r²SCAN, harmonic, at constant volume run on LiLaPd6B (space group F-43m), element: Li finished: lattice specific heat at 298 K in the harmonic approximation (r2SCAN) = 207.0 J/(mol K)